PBE+rVV10L predicts that InLu4LiS8 (F-43m, cubic) has an orientationally averaged effective hole mass (harmonic average) of 0.518 m_e.
GLLB-SC gives SnGa3Ca3Ge2H3 (R3, rhombohedral) an orientationally averaged effective hole mass (harmonic average) of 0.109 m_e.
DFT (PBEsol) gives Al2GaP2As (P3m1, trigonal) an orientationally averaged effective hole mass (harmonic average) of 0.270 m_e.
r2SCAN meta-GGA predicts that Rb2AgBiCl6 (rubidium silver bismuth chloride) (Fm-3m, cubic) has an orientationally averaged effective hole mass (harmonic average) of 0.420 m_e.
GLLB-SC gives AlNaTe2 (I4/mcm, tetragonal) (-0.5% equibiaxial strain in (001)) (remark: doubtful) an orientationally averaged effective hole mass (harmonic average) of 0.512 m_e.
LDA+SOC predicts that AlGaP2 (P-4m2, tetragonal) (+2% equibiaxial strain in (001)) has an orientationally averaged effective hole mass (harmonic average) of 0.285 m_e.
DFT (PBE) gives Cu2SiO3 (Cmc21) (remark: doubtful) an orientationally averaged effective hole mass (harmonic average) of 2.126 m_e.
DFT (PBE) predicts that Rh2O3 (rhodium(III) oxide) (R-3c, rhombohedral) (+1% equibiaxial strain in (0001)) has an orientationally averaged effective hole mass (harmonic average) of 2.067 m_e, an E_strain of 2.054 meV/atom and a mean biaxial stress (tension positive) of 3.052 GPa.
DFT-LDA predicts that NbNaN2 (R-3m, rhombohedral) has an orientationally averaged effective hole mass (harmonic average) of 0.304 m_e.
revTPSS predicts that VGaC2 (P63mc, hexagonal) has an orientationally averaged effective hole mass (harmonic average) of 0.524 m_e.
DFT (PBEsol) predicts that Ag2HgGeS4 (I-4) has an orientationally averaged effective hole mass (harmonic average) of 0.167 m_e.
DFT-LDA gives GaBP2 (P3m1) (remark: doubtful: the gap is so narrow that the bands may be inverted) an orientationally averaged effective hole mass (harmonic average) of 0.317 m_e.
DFT (PBE) predicts that AlInPAs (Pmm2, orthorhombic) (uniaxial strain ∥ [100]: -2%) has an orientationally averaged effective hole mass (harmonic average) of 0.190 m_e.
DFT (PBEsol) gives AlScYN3 (P3m1, trigonal) (remark: doubtful: the gap is so narrow that the bands may be inverted) an orientationally averaged effective hole mass (harmonic average) of 0.418 m_e.
DFT-LDA predicts that Mg2BaP2 (P-3m1, trigonal) (+1.5% equibiaxial strain in (0001)) has an orientationally averaged effective hole mass (harmonic average) of 0.343 m_e.
DFT-LDA predicts that ZnSiN2 (P3m1) (at 4.5 GPa) has an orientationally averaged effective hole mass (harmonic average) of 0.722 m_e.
DFT-LDA gives AgScSe2 (P-3m1, trigonal) an orientationally averaged effective hole mass (harmonic average) of 0.230 m_e.
DFT-LDA gives AlInP2 (P-4m2, tetragonal) an orientationally averaged effective hole mass (harmonic average) of 0.236 m_e.
r2SCAN meta-GGA gives Si2N2O (Cmc21) (at 12 GPa) an orientationally averaged effective hole mass (harmonic average) of 1.400 m_e.
rev-vdW-DF2 predicts that ZnGeO2 (P4/nmm) (remark: doubtful) has an orientationally averaged effective hole mass (harmonic average) of 0.969 m_e.
DFT-LDA gives AlInN2 (R-3m, rhombohedral) (remark: doubtful) an orientationally averaged effective hole mass (harmonic average) of 0.702 m_e.
MS2 predicts that ZnMgSe2 (P3m1, trigonal) has an orientationally averaged effective hole mass (harmonic average) of 0.387 m_e.